Simulation summary

formula & symmetry & method & E$_{f}$ [eV atom⁻¹] \\
\hline
Rh$_{2}$Ni$_{2}$AsP & P4mm, No. 99 & PET-OMat-S (machine-learned potential) & -0.52 \\